Simulation summary

orthorhombic YZr4Si3 (space group Cmcm) | r2SCAN | volume of the unit cell: 646.4 Å³ | number of atoms in the cell: 32
orthorhombic CrAl2Ga2 (space group Fmmm) | LDA | volume of the unit cell: 343.9 Å³ | number of atoms in the cell: 20
rhombohedral Rb4Cd3MnF12 (space group R-3m) | PBE+U | volume of the unit cell (hexagonal axes, 60 atoms): 1120 Å³
monoclinic Na5SnP3 (space group P21/c) | HSE06 | volume of the unit cell: 818.6 Å³ | number of formula units Z: 4 | volume per atom: 22.74 Å³
triclinic HfZr3O8 (space group P1) | r2SCAN | volume of the unit cell: 140.8 Å³ | number of formula units Z: 1
Tl2PbGeI6 (space group R3) | optB86b-vdW | volume of the unit cell (hexagonal axes, 30 atoms): 1265 Å³ | volume per atom: 42.17 Å³
half-Heusler NbRuSb | r2SCAN+rVV10 | volume of the unit cell: 232.1 Å³ | number of formula units Z: 4 | volume per atom: 19.34 Å³
ScOs2 (space group P63/mmc) | r2SCAN | volume of the unit cell (Z = 4): 198.2 Å³
tetragonal Cu2ScO4 (space group I41/a) | r2SCAN | volume of the unit cell: 276.6 Å³ | number of formula units Z: 4
AgZnInSe3 (space group C2221) | r2SCAN | volume of the unit cell: 627.6 Å³ | number of atoms in the cell: 24
tetragonal FeIr4Zn2Ge (space group P4/mmm) | r2SCAN | volume of the unit cell (Z = 1): 108.6 Å³
palladosilicide (Pd2Si) | PET-OMAD-S (machine-learned potential) | volume of the unit cell: 124.8 Å³ | number of atoms in the cell: 9 | volume per atom: 13.87 Å³